Computed values

compound; symmetry; theory; result; observed
KYAgTe4; P4/nmm; r2SCAN+rVV10; "calculated density 5.96 g cm⁻³; E_compound − E_competing phases 21 meV per atom; cohesive energy per atom 3.58 eV/atom; DOS at the Fermi level 0.25 per eV per atom"; -
SrHgSn2O6; Pmn21; r2SCAN; "calculated density 8.00 g cm⁻³; E_compound − E_competing phases 50 meV per atom; cohesive energy per atom 4.41 eV/atom"; -
K3Na2Mg3H12; R-3m; r2SCAN; "calculated density 1.55 g cm⁻³; cohesive energy per atom 2.09 eV/atom; DOS at the Fermi level 0.28 per eV per atom"; -
TiTa2O6; P42/mnm; PBE; "calculated density 7.94 g cm⁻³; E_compound − E_competing phases 26 meV per atom; cohesive energy per atom 7.24 eV/atom; DOS at the Fermi level 0.33 per eV per atom"; -
C15 NdPt2; -; PBE; "calculated density 14.92 g cm⁻³; E_compound − E_competing phases -58 meV per atom; DOS at the Fermi level 0.32 per eV per atom"; -
Pd2AsSe3; P21; r2SCAN; "calculated density 7.34 g cm⁻³; E_compound − E_competing phases 25 meV per atom; cohesive energy per atom 3.44 eV/atom; DOS at the Fermi level 0.47 per eV per atom"; -
NaCaYF6; Imm2; r2SCAN; "calculated density 3.71 g cm⁻³; E_compound − E_competing phases 25 meV per atom; cohesive energy per atom 5.47 eV/atom"; -
TlO; P4mm; rev-vdW-DF2; calculated density 8.81 g cm⁻³; -
Li2RuTaO6; Pc; r2SCAN; "calculated density 6.45 g cm⁻³; E_compound − E_competing phases 15 meV per atom; cohesive energy per atom 5.64 eV/atom"; -
VMo4GeB2; I4/mcm; r2SCAN; "calculated density 8.79 g cm⁻³; E_compound − E_competing phases -11 meV per atom; cohesive energy per atom 5.89 eV/atom; DOS at the Fermi level 0.55 per eV per atom"; -
TiTaVB6; R3m; PBE; "calculated density 7.41 g cm⁻³; E_compound − E_competing phases 15 meV per atom; cohesive energy per atom 7.08 eV/atom; DOS at the Fermi level 0.30 per eV per atom"; -
Li4SiS4; P42/nmc; r2SCAN; "calculated density 1.76 g cm⁻³; E_compound − E_competing phases -36 meV per atom; cohesive energy per atom 3.88 eV/atom"; Li4SiS4 (orthorhombic, Pnma): density = 1.864 g/cm³ (calculated from X-ray cell)
Nb5Si3B; P63/mcm; PBE; "calculated density 6.93 g cm⁻³; E_compound − E_competing phases -19 meV per atom; cohesive energy per atom 6.81 eV/atom; DOS at the Fermi level 0.50 per eV per atom"; -
K3TiS4; C2/m; r2SCAN+rVV10; "calculated density 2.06 g cm⁻³; E_compound − E_competing phases 152 meV per atom; cohesive energy per atom 3.84 eV/atom"; -
iron monosilicide; P6/mmm; r2SCAN; "calculated density 5.38 g cm⁻³; cohesive energy per atom 4.81 eV/atom; DOS at the Fermi level 0.496 per eV per atom"; FeSi (P213): density = 6.1 g/cm³ (300 K)
LaPt2Be; P6222; r2SCAN; "calculated density 12.00 g cm⁻³; E_compound − E_competing phases 75 meV per atom; cohesive energy per atom 5.79 eV/atom; DOS at the Fermi level 0.61 per eV per atom"; -